Simulation summary

- BaRh₂Zn (No. 59): r2SCAN unit-cell volume 189.8 Å³, number of formula units Z 2